tetragonal gallium niobate (I4_1md) by DFT-r2SCAN → calculated Eg (nonpolar reference) 3.36 eV
orthorhombic TaGaZn2N4 (Pmn2_1) by DFT-r2SCAN → calculated Eg (nonpolar reference) 2.07 eV